Computed values

AuPt9Ni2 (P4/mmm) by r2SCAN => cell volume 177.6 Å³, number of atoms in the cell 12, volume per atom 14.80 Å³
Co2YGe2 (Fmmm) by PBEsol => volume of the unit cell (Z = 4) 304.9 Å³
AuTiZr (I4mm) by PET-OMat-S (machine-learned potential) => cell volume V (Z = 2) 115.2 Å³, volume per atom 19.20 Å³
TiGe (Pnma) by r2SCAN => unit cell volume (Z = 4) 127.5 Å³
Pd8V2Sb (C2/m) by r2SCAN => volume of the unit cell 335.5 Å³, number of formula units Z 2
K2TeBr4 (I4/mmm) by rSCAN => volume of the conventional unit cell 503.3 Å³, number of atoms in the cell 14
LZC (Li2ZrCl6) (R-3) by HSE06+D3 => cell volume (hexagonal axes) 627.8 Å³, number of formula units Z 3
CeK3Br6 (P2_1/c) by r2SCAN+U => unit cell volume 750.2 Å³, number of atoms in the cell 20
PdSr4Se3 (R-3m) by r2SCAN+rVV10 => conventional cell volume (hexagonal axes) 723.6 Å³, number of formula units Z 3
dichromium trisulfide (Cr2S3) (R-3) by LDA => unit cell volume (hexagonal axes) 453.1 Å³, number of atoms in the cell 30
Hf3BC3 (P4/mmm) by PET-OMAD-S (machine-learned potential) => unit cell volume (Z = 1) 81.08 Å³
ordered Mg0.5Zn0.5O (P3m1) by WC => volume of the conventional unit cell (4 atoms) 47.40 Å³
RhKRb2F6 (Fm-3m) by r2SCAN => volume of the unit cell 705.6 Å³, number of formula units Z 4
BiY6S4 (Cmcm) by r2SCAN => unit cell volume 1041 Å³, number of atoms in the cell 44
MoNaSO (R3m) by PBEsol => volume of the unit cell (hexagonal axes, Z = 3) 160.6 Å³
Zn4SiGe3N8 (P1) by r2SCAN => unit cell volume 186.4 Å³, number of formula units Z 1
orthorhombic platinum silicide by PBEsol => unit-cell volume 119.1 Å³, number of atoms in the cell 8
Al7N4Sb3 (R3m) by r2SCAN => volume of the unit cell (hexagonal axes, 42 atoms) 707.7 Å³, volume per atom 16.85 Å³
Ti4MgN5 (Immm) by r2SCAN => unit cell volume 190.4 Å³, number of formula units Z 2, volume per atom 9.520 Å³
SnPbO2 (P4mm) by rev-vdW-DF2 => unit-cell volume 75.87 Å³, number of formula units Z 1
Sc2BiLuO6 (R32) by PBE => volume of the unit cell (hexagonal axes, 30 atoms) 390.8 Å³, volume per atom 13.03 Å³
LiSO3F (C2/m) by r2SCAN+rVV10 => cell volume V 291.8 Å³, number of formula units Z 4
fcc elemental silver by HSE06 => unit-cell volume 70.93 Å³, number of atoms in the cell 4, volume per atom 17.73 Å³
La4Sb3 (I4/mmm) by PBEsol => cell volume V 920.6 Å³, number of atoms in the cell 28